Crystal & Symmetry & System & Theory & Remark & Result & measured \\
\hline
V3CrAl2 & Cmmm & - & r2SCAN & - & elastic tensor component C44 119 GPa; elastic tensor component C55 93.3 GPa; elastic tensor component C66 111 GPa & - \\
Ca3In2Ga3 & Cmcm & - & r2SCAN & - & plasma frequency ω_p 2.80 eV; RMS Fermi velocity 5.47 ×10⁵ m/s; ρ_0λ product 35.4 ×10⁻¹⁶ Ω m²; minimum unscreened plasma frequency 2.26 eV; ħω_p (max) 3.55 eV; electrical resistivity times electron mean free path (ρ·λ) for transport along the best axis 22.2 ×10⁻¹⁶ Ω m² & - \\
Mg2Pb3S3Se2 & Imm2 & (001)-plane biaxial strain: +2% & PET-OMAD-S (machine-learned potential) & - & total energy per atom referenced to zero strain 5.552 meV per atom; ⟨σ_∥⟩ (tension positive) 1.831 GPa & - \\
Hf0.762W0.238Se2 & P-3m1 & randomly substituted solid solution & r2SCAN+rVV10 & - & mixing energy per atom (ΔE_mix) 24.5 meV per atom; regular solution parameter Ω 0.405 eV per shared site; net spin magnetic moment per atom 0.03 μB per atom; D_calc 7.74 g/cm³; (V − V_Vegard)/V_Vegard 0.1 % & - \\
La6UO12 & R-3 & - & HSE06 & - & HSE06 Young's modulus 142 GPa; shear modulus (HSE06) 54 GPa; B_0 127.4 GPa & - \\
Rb2RuI2Cl4 & C2/m & - & r2SCAN+rVV10 & - & electron DOS effective mass 2.3 m₀; conduction-band effective DOS at 300 K 8.6e+19 cm⁻³; energy distance to the next-lowest conduction band with the same spin orientation 0.09 eV; effective mass of a hole (m*_h) 5.8 m₀; hole DOS effective mass 6.7 m₀; effective DOS N_v (T = 300 K) 4.3e+20 cm⁻³ & - \\
rutile niobium dioxide & - & (110) surface plane, terminated by O over Nb2O2 & r2SCAN & - & outward relaxation of surface O atoms relative to the slab center -0.17 angstrom & - \\
MgZn2Te3 & Cc & - & Boltzmann equation in the hybrid HSE06 & - & HSE06 Boltzmann-transport lattice thermal conductivity anisotropy (highest/lowest direction) at 300 K 1.09; lowest principal lattice thermal conductivity (LTC) at 300 K from an HSE06 phonon BTE calculation 11.75 W/(m·K); mean relative phonon linewidth at 300 K (BTE, HSE06) 0.97 %; HSE06 lattice thermal conductivity κ_lat at 300 K, averaged over x, y and z 12.11 W/(m·K) & - \\
Ag2CdSnBr6 & R3 & - & r2SCAN & - & static relative permittivity 18.0 & - \\
γ-Na2UF6 & - & - & r2SCAN+U & - & energy above hull (E_hull) 12 meV per atom; D_calc 5.30 g/cm³ & density 5.06 g/cm³ (γ, orthorhombic, X-ray diffraction) \\
SnHfSi2O8 & Cmmm & - & r2SCAN & - & cell volume per atom 10.0 Å^3/atom & - \\
TiTa6Nb2 & P-3m1 & (0001) surface plane, 17.0 Å thick layer & r2SCAN & - & average nearest-neighbor distance ⟨d_NN⟩ 2.759 angstrom; slab thickness between the outermost nuclei 15.56 angstrom; shortest nearest-neighbor distance 2.599 angstrom & - \\
Zr2TiNi2 & P4/mbm & - & r2SCAN & - & average net Bader charge per Zr atom 1.30 e; average net Bader charge per Ti atom 0.73 e; average net Bader charge per Ni atom -1.66 e & - \\
Co(O2)F4 & P-1 & - & r2SCAN+U+rVV10 & - & cell volume per atom 12.3 Å^3/atom & - \\
cubic K2NaYF6 & - & hole-type charge carriers & r2SCAN+SOC & The holes are so heavy that they may hop rather than move in bands, which the calculation assumes & peak τ-scaled power factor σS²/τ at 300 K 29 ×10¹⁰ W/(m K² s); peak τ-scaled power factor σS²/τ at 600 K 30 ×10¹⁰ W/(m K² s); peak τ-scaled power factor σS²/τ at 900 K 28 ×10¹⁰ W/(m K² s) & - \\
Y4C3 & I-43d & - & r2SCAN+SOC & The undoped crystal's own electrons and holes change the coefficient by 10 μV/K or more up to 10¹⁸ per cm³ at 900 K, and the second set's often at heavier doping and lower temperature too. Those values hang on the gap, and on giving electrons and holes the same relaxation time. r2SCAN usually makes a gap too narrow. HSE06 gives these bands a gap of 1.13 eV & intrinsic σ/τ at 600 K 0.0032 ×10¹⁸ per Ω m s; intrinsic σ/τ at 900 K 0.075 ×10¹⁸ per Ω m s & - \\